DFT results

formula, space group, theory, E_f [eV per atom]
Ag2HgSiSe4, "I-42m, No. 121", HSE06+D3, -0.3
Ti2Sn intermetallic, "I4/mmm, No. 139", LDA, -0.4